First-principles data

crystal  symmetry  system  theory  remark  result
luzonite Ga0.75Al0.25As  P-43m  -  PBEsol, with the gap widened to HSE06's  -  electronic dielectric constant with a scissor shift to the HSE06 band gap 10.4; total (electronic + ionic) dielectric constant with the gap shifted to that of HSE06 12.4
Fe7Ni  I4/mmm  neutral Ni vacancy, 32-atom cell  r²SCAN  -  average outward movement of the atoms coordinating the defect site -0.094 angstrom; maximum displacement of a host atom from its unrelaxed position 0.094 angstrom
Sc5Pd4Pt  P4/mmm  -  r²SCAN  -  formation energy -0.99 eV per atom
ZnAs2O4  P21/c  interstitial Zn  r2SCAN+rVV10 with HSE06 band edges  further charges may be stable  transition level ε(+2/0) measured from the VBM 2.76 eV; transition level ε(+2/0) measured down from the CBM 2.09 eV
MnAsSe4  C2/m  at 600 K  r2SCAN+rVV10  metallic, and in good metals electrons carry most of the heat; the lattice part leaves out scattering by electrons, so may be too high  κph 4.6 W/(m·K); isotopically pure lattice thermal conductivity 4.6 W/(m·K); lattice thermal conductivity of a polycrystal with 100 nm grains 3.5 W/(m·K); lattice heat diffusivity 2.5 mm²/s; isochoric heat capacity per unit volume 1.84 MJ/(m³ K); anharmonic phonon linewidth as a percentage of phonon frequency (weighted by heat capacity) 2.2
LiCrGeTe3  P21/m  -  r2SCAN+rVV10  -  mean atomic volume 25.2 Å³/atom
Nb2FePtSn2  I-42d  free holes  HSE06 with spin–orbit coupling  -  Seebeck coefficient α for a doping density of 1e+18/cm³ at 300 K 654 uV/K; Seebeck coefficient α for a doping density of 1e+19/cm³ at 300 K 456 uV/K; Seebeck coefficient α for a doping density of 1e+20/cm³ at 300 K 259 uV/K; Seebeck coefficient α for a doping density of 1e+21/cm³ at 300 K 85 uV/K
Ag2ZrBr6  R-3  -  HSE  -  calculated lowest direct bandgap 3.03 eV; calculated E_gap with SO coupling 2.92 eV
Pb2YSbO6  C2/m  -  r²SCAN  -  B0 140 GPa
Ti7WN8  Fm-3m  -  GGA-PBEsol  -  net magnetization 0.00 Bohr magnetons per atom
RhAuIn4  P4/mmm  (101) surface plane, 11.1 Å film  HSE  -  DOS within ~0.2 eV of EF 0.419 states/eV per atom
Cs2KMoCl6  Fm-3m  -  r2SCAN+U+rVV10  -  energy above the ground-state hull 0.0 meV per atom; crystal density 3.28 g/cm^3